Crystal, Space group, Theory, Result
zincblende MgSe, -, LDA, unit cell volume (8 atoms) 202.6 Å³
yttrium manganese nickel germanide (Y2MnNi2Ge5), Ibam, r²SCAN, unit cell volume (Z = 4) 671.6 Å³
magnesium vanadium oxide (Mg4VO5), P63/mmc, r2SCAN+U, unit cell volume (40 atoms) 378.0 Å³
Ti4CrFe2Ni intermetallic, R3m, SevenNet-0 (machine-learned potential), unit cell volume (hexagonal axes) 318.6 Å³; number of formula units Z 3; volume per atom 13.27 Å³